Pnma Cr3C2(100) on P63/m Si3N4(10-10) by r2SCAN+rVV10 (remark: this method failed a lab check: work of separation) → work of separation 3.26 J/m2
Zn-In-Ga compound ZnIn4Ga (I422, #97), (1 1 0) facet, 2 In termination above In and, on the other side, In termination above ZnGa by r²SCAN → average surface formation energy 0.40 J/m2, mean tensile surface stress averaged over in-plane directions 1.0 N/m
BaSrGa2Sn2 (P4mm) by r²SCAN → c-axis resistivity scaling figure of merit (ρ0λ) 65.56 10⁻¹⁶ Ω m²
C36 HfZn2 (P63/mmc) by r²SCAN → Hf 5d projected DOS at the Fermi level (states/eV per Hf atom) 0.79, Zn 3d projected DOS at the Fermi level (states/eV per Zn atom) 0.014
scheelite-type calcium tungstate by PBE (remark: the highest polar mode's) → TO phonon wavenumber at the Brillouin zone centre 769 cm-1
Sr3Al3TaSi2O14 (P321, #150), hole carriers by r2SCAN + SOC → thermopower S with 1e+18 carriers/cm³ at 900 K 815 μV/K, thermopower S with 1e+19 carriers/cm³ at 900 K 617 μV/K, thermopower S with 1e+20 carriers/cm³ at 900 K 418 μV/K, thermopower S with 1e+21 carriers/cm³ at 900 K 219 μV/K
C15H10KNO5 (P21) by r2SCAN+rVV10 → single-crystal elastic constant C11 46.0 GPa, single-crystal elastic constant C12 14.3 GPa, single-crystal elastic constant C13 22.3 GPa, single-crystal elastic constant C22 32.6 GPa, single-crystal elastic constant C23 14.5 GPa, single-crystal elastic constant C33 39.2 GPa
ZnIn3AsSe4 (P1), holes by r2SCAN + SOC → thermopower S with 1e+18 carriers/cm³ at 300 K 486 μV/K, thermopower S with 1e+19 carriers/cm³ at 300 K 296 μV/K, thermopower S with 1e+20 carriers/cm³ at 300 K 139 μV/K, thermopower S with 1e+21 carriers/cm³ at 300 K 48 μV/K